DFT results

Calculations on La5AlGe2 (I4/mcm, #140) with r2SCAN meta-GGA yield a formation energy relative to the convex hull of 48 meV per atom, an energy of cohesion of 4.52 eV per atom and a density of 5.99 g/cc.

With HSE06 hybrid DFT, we obtain for B on Mg's site next to F on O's site in MgO (Fm-3m) (remark: B_Mg–F_O can rearrange into a lower defect) a complex binding energy for (B_Mg–F_O)^{2+} formed from B_Mg^{+} + F_O^{+} (isolated defects minus complex) of 0.36 eV, a complex binding energy for (B_Mg–F_O)^{+} formed from B_Mg^{0} + F_O^{+} (isolated defects minus complex) of 0.85 eV and a complex binding energy for (B_Mg–F_O)^{0} formed from B_Mg^{-} + F_O^{+} (isolated defects minus complex) of 1.53 eV.

Calculations on PbSrTi2O6 (P4/mmm, #123) (at 6 GPa) with r2SCAN meta-GGA yield an a-axis lattice constant of 3.887 angstrom, a unit-cell parameter c of 7.780 angstrom, a density of 6.873 g/cc, an average nearest-neighbor distance of 2.100 angstrom, a minimum distance from O to its nearest neighbors of 1.933 angstrom and a maximum distance from O to its first-shell neighbors of 1.957 angstrom.

With r²SCAN+rVV10 shifted to the HSE06 gap, we obtain for Y2MgSe4 (Pnma, #62) a refractive index n (λ → ∞) of 2.38, an optical permittivity ε_opt of 5.65, a refractive index at a wavelength of 589 nm of 2.53, a birefringence in the long-wavelength limit of 0.022, a double refraction for 589 nm light of 0.039 and an Abbe number of 12.

With r2SCAN meta-GGA, we obtain for Na5Nd4Si4O16F (I-4) a NLO coefficient d_powder of 0.25 pm/V, a largest nonlinear optical coefficient d with fundamental and second harmonic polarised in the same direction of 0.34 pm/V and a nonlinear optical Miller delta δM of 0.031 pm/V.

With r²SCAN+rVV10 shifted to the HSE06 gap, we obtain for AcHI2 (R3m, #160) a refractive index n (λ → ∞) of 2.14, an optical permittivity ε_opt of 4.60, a refractive index at a wavelength of 589 nm of 2.22, a birefringence in the long-wavelength limit of 0.006, a double refraction for 589 nm light of 0.009 and an Abbe number of 21.

With r²SCAN with HSE06 band edges, we obtain for Mn_i in zinc blende GeSi a 0–0 transition energy for hole capture starting from charge state 0 of 0.70 eV, a lattice relaxation energy for hole capture by the 0 charge state of 0.12 eV, an average phonon energy for hole capture in charge state 0 of 34 meV, a lower bound on the Huang–Rhys factor S for hole capture in charge state 0 of 3.5, a ΔEb (classical, nonradiative hole capture, q = 0) of 0.70 eV and a free-to-bound emission peak (radiative hole capture, initial q = 0) of 0.58 eV.

Calculations on BiGaWO6 (P-31c, #163) with r²SCAN with spin–orbit coupling yield a spin-splitting energy ΔE (VB) of 0.00 meV, a VB spin-splitting coefficient α of 0.00 eV Å, a conduction-band spin splitting Δc of 0.00 meV and a spin-splitting parameter α of the conduction band of 0.00 eV Å.

With DFT (PBEsol), we obtain for Ba2TiMnSe6 (P-3m1, #164) (+0.75% biaxial strain in the (0001) plane) (remark: not the ground state) a calculated energy band gap of 0.00 eV.

Calculations on L12 Fe3Ga with HSE06 hybrid DFT yield an electronic DOS in a window of about ±0.4 eV centered on the Fermi energy of 0.383 states/eV per atom, a spin polarisation of the electronic states near the Fermi level of -43.15 % and a highest spin moment of any atom of 2.828 Bohr magnetons. In the lab, Fe3Ga (Fm-3m) shows an ordered moment of 1.5 μB (for Fe, 298 K, site A).

With r2SCAN meta-GGA, we obtain for Y3Ag (Immm, #71) a C_abs/V of a small sphere in water (400–700 nm) of 23 μm²/μm³ and a C_abs/V of a small sphere in water (700–1350 nm) of 8.0 μm²/μm³.

With r2SCAN meta-GGA, we obtain for YMgAlS4 (Imma, #74) a conduction-band density-of-states effective mass of 0.36 m_e, an effective density of states in the conduction band at 300 K of 5.5e+18 cm^-3, an energy separation to the next conduction band of 1.24 eV, a mh of 1.3 m_e, a valence-band density-of-states effective mass of 2.0 m_e and a valence band effective density of states Nv at 300 K of 7.1e+19 cm^-3.